First-principles data

Calculations on alpha-quartz-type gallium arsenate [P3_121, #152] with GW (G₀W₀@r2SCAN) yield a computed E_g (direct) of 6.75 eV, a QP renormalization factor Z_VBM of 0.78, a QP weight at the CBM of 0.84, a bandgap calculated with spin–orbit coupling (SOC) of 6.64 eV and a computed E_g^dir (with SOC) of 6.75 eV.
Calculations on NiWF6 (nickel tungsten fluoride) [R-3, #148] with BEEF-vdW yield a maximum local spin moment of 1.464 Bohr magnetons.
With AM05, we obtain for NbW4RuC6 (niobium tungsten ruthenium carbide) [P-6m2, #187] an average DOS within approximately ±0.4 eV of the Fermi level of 0.317 states/eV per atom.
Calculations on RbK3H4 (rubidium potassium hydride) [Pm-3m, #221] with DFT-r2SCAN yield an energy offset between the first and second valence bands of 0.00 eV.
Calculations on La2Rh4Ge3As [P-4m2, #115] with DFT-r2SCAN yield an average interband ε₂ between 800 and 2500 nm of 34.
With DFT-r2SCAN, we obtain for V2NiAu intermetallic [P4/mmm, #123] a computed band gap of 0.00 eV.
With DFT-r2SCAN, we obtain for a (011)-oriented surface of CaMg2Rh intermetallic [Pnma, #62] (outermost layer CaMg, subsurface Rh) a Mg surface-atom displacement along the outward normal, referenced to the slab center of -0.10 Å and a Ca surface-atom displacement along the outward normal, referenced to the slab center of -0.03 Å.
Calculations on YAl2Ge2 (yttrium aluminum germanide) [P-3m1, #164] with DFT-r2SCAN yield a plasma frequency of 4.8 eV, a ⟨v_F²⟩^(1/2) of 0.79 ×10⁶ m/s, a density of states at the Fermi level for both spins of 0.29 per eV per atom, a λ of 0.32, a transport electron-phonon coupling constant of 0.37 and a phonon energy at which the cumulative transport electron-phonon coupling reaches half its total of 16 meV.